With DFT (PBEsol), we obtain for Al4Ga3P5As2 in R3m a volume of the unit cell (hexagonal axes) of 883.1 Å³ and a number of atoms in the cell of 42.

With r2SCAN meta-GGA, we obtain for Nd3Ir4Sn13 in Pm-3n a volume of the unit cell (40 atoms) of 930.4 Å³.